Crystal	Symmetry	Functional	λ_ep	Relative contribution of the three lowest phonon branches to λ [%]	Superconducting critical temperature T_c [K]	Superconducting critical temperature T_c (anisotropic calculation) [K]	Renormalized Sommerfeld coefficient γ_0(1 + λ_ep) [mJ/(K² mol of formula units)]	Spin-summed density of states at the Fermi energy [per eV per atom]
AgCa2Si3	Fmmm, no. 69	r²SCAN	0.14	11	0.00	0.00	2.0	0.13